We ran r2SCAN+SOC on InGeSe3 (P-31m) (remark: The undoped crystal's own electrons and holes change the coefficient by 10 μV/K or more up to 10¹⁸ per cm³ at 900 K, and the second set's often at heavier doping and lower temperature too. Those values hang on the gap, and on giving electrons and holes the same relaxation time. r2SCAN usually makes a gap too narrow. HSE06 gives these bands a gap of 1.38 eV) and found that its Seebeck coefficient S (undoped, DOS scattering, 600 K) is -836 μV/K and its Seebeck coefficient S (undoped, DOS scattering, 900 K) is -545 μV/K.
We ran HSE06+SOC on the tantalum nickel sulfide Ta2NiS5 (Cmcm) and found that its Seebeck coefficient S (undoped, DOS scattering, 300 K) is 577 μV/K, its Seebeck coefficient S (undoped, DOS scattering, 600 K) is 281 μV/K and its Seebeck coefficient S (undoped, DOS scattering, 900 K) is 162 μV/K.
When AgAlGeTe4 (I-4) is calculated with HSE06+SOC, the Seebeck coefficient S (undoped, DOS scattering, 600 K) is -12 μV/K and the Seebeck coefficient S (undoped, DOS scattering, 900 K) is -151 μV/K.
We ran r2SCAN+SOC on Mg3AsN (P4/mbm) and found that its Seebeck coefficient S (undoped, DOS scattering, 900 K) is -462 μV/K.
We ran HSE06+SOC on the tantalum sulfide TaS5 (P21/m) and found that its Seebeck coefficient S (undoped, DOS scattering, 300 K) is -12 μV/K, its Seebeck coefficient S (undoped, DOS scattering, 600 K) is -11 μV/K and its Seebeck coefficient S (undoped, DOS scattering, 900 K) is -4 μV/K.
When Cu3VTe2Se2 (Cmm2) is calculated with r2SCAN+SOC (remark: The undoped crystal's own electrons and holes change the coefficient by 10 μV/K or more up to 10¹⁸ per cm³ at 600 K and up to 10¹⁹ at 900 K, and the second set's often at heavier doping and lower temperature too. Those values hang on the gap, and on giving electrons and holes the same relaxation time. r2SCAN usually makes a gap too narrow), the Seebeck coefficient S (undoped, DOS scattering, 600 K) is 534 μV/K and the Seebeck coefficient S (undoped, DOS scattering, 900 K) is 351 μV/K.
When the indium tin sulfide In4SnS8 (R3m) is calculated with HSE06+SOC, the Seebeck coefficient S (undoped, DOS scattering, 900 K) is -597 μV/K.
When the lead gold iodide Pb2AuI7 (P-1) is calculated with HSE06+SOC, the Seebeck coefficient S (undoped, DOS scattering, 600 K) is -360 μV/K and the Seebeck coefficient S (undoped, DOS scattering, 900 K) is -358 μV/K.
We ran r2SCAN+SOC on the iridium selenide IrSe2 (Pnma) (remark: The undoped crystal's own electrons and holes change the coefficient by 10 μV/K or more up to 10²¹ per cm³ at 300 K, up to 10²¹ at 600 K and up to 10²¹ at 900 K, and the second set's often at heavier doping and lower temperature too. Those values hang on the overlap, and on giving electrons and holes the same relaxation time. r2SCAN can close a real gap. HSE06 gives these bands no gap) and found that its Seebeck coefficient S (undoped, DOS scattering, 300 K) is 19 μV/K, its Seebeck coefficient S (undoped, DOS scattering, 600 K) is 8 μV/K and its Seebeck coefficient S (undoped, DOS scattering, 900 K) is 0 μV/K.
When the barium bismuth oxide BaBi2O5 (Cmcm) is calculated with r2SCAN+SOC (remark: The undoped crystal's own electrons and holes change the coefficient by 10 μV/K or more up to 10²⁰ per cm³ at 300 K, up to 10²¹ at 600 K and up to 10²¹ at 900 K, and the second set's often at heavier doping and lower temperature too. Those values, of which some even have their sign reversed, hang on the overlap, and on giving electrons and holes the same relaxation time. r2SCAN can close a real gap. HSE06 gives these bands no gap), the Seebeck coefficient S (undoped, DOS scattering, 300 K) is -35 μV/K, the Seebeck coefficient S (undoped, DOS scattering, 600 K) is -38 μV/K and the Seebeck coefficient S (undoped, DOS scattering, 900 K) is -33 μV/K.
When BiRuTe (P21/c) is calculated with HSE06+SOC, the Seebeck coefficient S (undoped, DOS scattering, 600 K) is 102 μV/K and the Seebeck coefficient S (undoped, DOS scattering, 900 K) is 114 μV/K.